Simulation summary

Crystal & Space group & System & Method & Remark & Result \\
\hline
monazite-type CaSeO4 & P21/c & electrons & HSE06 + spin-orbit coupling & - & highest power factor over relaxation time (300 K) 3.0 ×10¹⁰ W/(m K² s); highest power factor over relaxation time (600 K) 8.1 ×10¹⁰ W/(m K² s); highest power factor over relaxation time (900 K) 14 ×10¹⁰ W/(m K² s) \\
zirconium palladium arsenide Zr3Pd4As4 & Pm, #6 & n-type carriers & HSE06 + spin-orbit coupling & - & highest power factor over relaxation time (300 K) 0.51 ×10¹⁰ W/(m K² s); highest power factor over relaxation time (600 K) 1.8 ×10¹⁰ W/(m K² s); highest power factor over relaxation time (900 K) 2.7 ×10¹⁰ W/(m K² s) \\
orthorhombic magnesium tin nitride & - & holes in the valence band & HSE06 + spin-orbit coupling & - & highest power factor over relaxation time (300 K) 11 ×10¹⁰ W/(m K² s); highest power factor over relaxation time (600 K) 30 ×10¹⁰ W/(m K² s); highest power factor over relaxation time (900 K) 45 ×10¹⁰ W/(m K² s) \\
TaBa2O3N & Cmcm, #63 & n-type carriers & HSE06 + spin-orbit coupling & - & highest power factor over relaxation time (300 K) 8.9 ×10¹⁰ W/(m K² s); highest power factor over relaxation time (600 K) 17 ×10¹⁰ W/(m K² s); highest power factor over relaxation time (900 K) 25 ×10¹⁰ W/(m K² s) \\
GaAgTeSe & Cc, #9 & holes in the valence band & r2SCAN + spin-orbit coupling & The undoped crystal's own electrons and holes change the coefficient by 10 μV/K or more up to 10¹⁸ per cm³ at 900 K, and the second set's often at heavier doping and lower temperature too. Those values hang on the gap, and on giving electrons and holes the same relaxation time. r2SCAN usually makes a gap too narrow. HSE06 gives these bands a gap of 1.20 eV & highest power factor over relaxation time (with a coefficient of at least 100 microvolt per K, 300 K) 4.3 ×10¹⁰ W/(m K² s) \\
titanium diantimonide & I4/mcm, #140 & holes in the valence band & HSE06 + spin-orbit coupling & - & highest power factor over relaxation time (300 K) 1.0 ×10¹⁰ W/(m K² s); highest power factor over relaxation time (600 K) 4.6 ×10¹⁰ W/(m K² s); highest power factor over relaxation time (900 K) 9.5 ×10¹⁰ W/(m K² s) \\
ScK2Si4O10F & I4/m, #87 & n-type carriers & r2SCAN + spin-orbit coupling & - & highest power factor over relaxation time (300 K) 3.0 ×10¹⁰ W/(m K² s); highest power factor over relaxation time (600 K) 8.3 ×10¹⁰ W/(m K² s); highest power factor over relaxation time (900 K) 14 ×10¹⁰ W/(m K² s) \\
sodium antimonide NaSb & P21/c, #14 & n-type carriers & HSE06 + spin-orbit coupling & - & highest power factor over relaxation time (with a coefficient of at least 100 microvolt per K, 300 K) 4.8 ×10¹⁰ W/(m K² s) \\